tetragonal AgScCr2O8 in #119
functional: r2SCAN
largest component of the Pockels tensor: 15.7 pm/V
max. electro-optic FOM (n³r): 209 pm/V
max. EO figure of merit n³r/εr (εr parallel to the field): 10.8 pm/V

trigonal LaInTeO6 in #149
functional: r2SCAN
largest component of the Pockels tensor: 1.65 pm/V
max. electro-optic FOM (n³r): 12.0 pm/V
max. EO figure of merit n³r/εr (εr parallel to the field): 0.89 pm/V

orthorhombic WO2F2 in #26
functional: r²SCAN and r²SCAN+rVV10
largest component of the Pockels tensor: 24.9 pm/V
max. electro-optic FOM (n³r): 132 pm/V
max. EO figure of merit n³r/εr (εr parallel to the field): 18.3 pm/V

tetragonal MgGaAlSe4 in #82
functional: r²SCAN and r²SCAN+rVV10
largest component of the Pockels tensor: 2.59 pm/V
max. electro-optic FOM (n³r): 32.6 pm/V
max. EO figure of merit n³r/εr (εr parallel to the field): 4.09 pm/V

tetragonal Ca4Al6CrO16 in #82
functional: r2SCAN
largest component of the Pockels tensor: 1.17 pm/V
max. electro-optic FOM (n³r): 5.08 pm/V
max. EO figure of merit n³r/εr (εr parallel to the field): 0.64 pm/V

monoclinic MgZn3O4 in #8
functional: r2SCAN
largest component of the Pockels tensor: 3.42 pm/V
max. electro-optic FOM (n³r): 25.8 pm/V
max. EO figure of merit n³r/εr (εr parallel to the field): 3.00 pm/V

monoclinic AgMg2InS4 in #8
functional: r2SCAN
largest component of the Pockels tensor: 2.57 pm/V
max. electro-optic FOM (n³r): 28.1 pm/V
max. EO figure of merit n³r/εr (εr parallel to the field): 3.08 pm/V

monoclinic Cu2Ga2Se3S in #5
functional: r2SCAN
largest component of the Pockels tensor: 3.91 pm/V
max. electro-optic FOM (n³r): 105 pm/V
max. EO figure of merit n³r/εr (εr parallel to the field): 9.24 pm/V